Simulation summary

NaYTiO4 [Pbcm] was studied in DD-r2SCANH with spin-orbit coupling, where its DD-r²SCANH Eg(min. direct) − Eg(fundamental) equals 0.00 eV.
monoclinic PbSnO₂ [#7] was studied in DD-r2SCANH with spin-orbit coupling, where its DD-r²SCANH Eg(min. direct) − Eg(fundamental) equals 0.74 eV.
Within DD-r2SCANH with spin-orbit coupling, orthorhombic Tl₂Ag₂TeS [#26] is found to have a DD-r²SCANH Eg(min. direct) − Eg(fundamental) of 0.21 eV.
LuScAl2O6 [Pmc21] was studied in DD-r2SCANH with spin-orbit coupling, where its DD-r²SCANH Eg(min. direct) − Eg(fundamental) equals 0.20 eV.
Within DD-r2SCANH with spin-orbit coupling, orthorhombic K₂NaAlAs₂ [#72] is found to have a DD-r²SCANH Eg(min. direct) − Eg(fundamental) of 0.15 eV.
Within DD-r2SCANH with spin-orbit coupling, HgAl2Te4 [I-4] is found to have a DD-r²SCANH Eg(min. direct) − Eg(fundamental) of 0.04 eV.
Within DD-r2SCANH with spin-orbit coupling, orthorhombic Ti₂NbO₂N₃ [#63] is found to have a DD-r²SCANH Eg(min. direct) − Eg(fundamental) of 0.00 eV.
Within DD-r2SCANH, monoclinic NaB₂F₇ [#5] is found to have a DD-r²SCANH Eg(min. direct) − Eg(fundamental) of 0.02 eV.